Crystal & Symmetry & Theory & Result \\
\hline
LiCuSbO4 & Imma & r2SCAN & conventional cell volume 318.9 Å³; number of formula units Z 4; volume per atom 11.39 Å³ \\
Zn4Ni & Im-3m, No. 229 & PBEsol & conventional cell volume (10 atoms) 160.8 Å³; volume per atom 16.08 Å³ \\
Ti2W2S7Se & P3m1, No. 156 & r²SCAN+D3(BJ) & conventional cell volume 225.9 Å³; number of formula units Z 1 \\
AlNa2K3F9 & P-3m1, No. 164 & r2SCAN & conventional cell volume 209.2 Å³; number of atoms in the cell 15 \\
VNb2Hf2C5 & R3m, No. 160 & PET-MAD-S 1.6 (machine-learned potential) & conventional cell volume (hexagonal axes, Z = 3) 338.0 Å³ \\
copper(II) molybdate (CuMoO4) & Cmcm, No. 63 & PET-OMat-S (machine-learned potential) & conventional cell volume (Z = 4) 324.6 Å³; volume per atom 13.53 Å³ \\
half-Heusler yttrium palladium bismuthide & - & r²SCAN+rVV10 & conventional cell volume 295.0 Å³; number of atoms in the cell 12 \\
AlGa2Sb3 & C2/m, No. 12 & PET-OMat-S (machine-learned potential) & conventional cell volume (Z = 2) 285.3 Å³ \\
In3Te2S2 & C2/m & PBEsol & conventional cell volume 362.3 Å³; number of formula units Z 2 \\
CoNiAl2 & P4/mmm & PBE & conventional cell volume (Z = 1) 47.68 Å³ \\
Ru2CdP & Cmcm, No. 63 & PET-OMat-S (machine-learned potential) & conventional cell volume 249.5 Å³; number of formula units Z 4 \\
CuNaH2S2 & Pccm, No. 49 & PBE & conventional cell volume (12 atoms) 205.2 Å³ \\
Cu2Ni5SiB2 & P4/mbm, No. 127 & r2SCAN & conventional cell volume 197.0 Å³; number of formula units Z 2 \\
Co4ZrHf & F-43m, No. 216 & LDA & conventional cell volume 302.1 Å³; number of formula units Z 4 \\
AlIn2MgSr & I-4m2, No. 119 & PBEsol+D3(BJ) & conventional cell volume (10 atoms) 244.6 Å³ \\
Cu2V6CO & P4/mmm, No. 123 & PBE & conventional cell volume (Z = 1) 120.7 Å³ \\
Co2LaSiB & I4mm, No. 107 & r2SCAN & conventional cell volume 148.6 Å³; number of formula units Z 2 \\
Rh4PtAl5 & P4/mmm & r2SCAN & conventional cell volume 134.6 Å³; number of atoms in the cell 10; volume per atom 13.46 Å³ \\
Bi2RhHf6 & P-62m, No. 189 & r2SCAN & conventional cell volume (Z = 1) 196.0 Å³ \\
NbTaZr2O8F2 & P2, No. 3 & HSE06 & conventional cell volume 185.2 Å³; number of atoms in the cell 14 \\
Cr2Mo6ZrHf3 & R3m, No. 160 & PBEsol & conventional cell volume (hexagonal axes) 605.0 Å³; number of atoms in the cell 36; volume per atom 16.81 Å³ \\
PdScAs & F-43m, No. 216 & r2SCAN & conventional cell volume 227.4 Å³; number of atoms in the cell 12 \\
dicalcium iron hexahydride (Ca2FeH6) & Fm-3m, No. 225 & PBE & conventional cell volume 346.0 Å³; number of formula units Z 4 \\
α-sodium metaaluminate & R-3m, No. 166 & r2SCAN & conventional cell volume (hexagonal axes, 12 atoms) 112.2 Å³ \\
MgAg2GeS2Se2 & Fmm2, No. 42 & PBEsol & conventional cell volume (32 atoms) 750.9 Å³ \\
BiFrBr6 & R-3, No. 148 & PET-MAD-S 1.6 (machine-learned potential) & conventional cell volume (hexagonal axes) 853.9 Å³; number of atoms in the cell 24 \\
Pb2BaF6 & I4/mmm, No. 139 & HSE06 & conventional cell volume 329.9 Å³; number of formula units Z 2 \\
AgNO3 & R-3c & PBEsol & conventional cell volume (hexagonal axes) 381.2 Å³; number of atoms in the cell 30 \\
ZnAuCu3 & C2/c, No. 15 & PET-OMat-S (machine-learned potential) & conventional cell volume 271.4 Å³; number of formula units Z 4 \\
Sb4SeS5 & P21/m & PBEsol & conventional cell volume 481.7 Å³; number of atoms in the cell 20 \\
VSi & Cmcm, No. 63 & r2SCAN & conventional cell volume 104.1 Å³; number of atoms in the cell 8 \\
Ca7GaIr16O48 & Cm & r2SCAN & conventional cell volume 1812 Å³; number of formula units Z 2 \\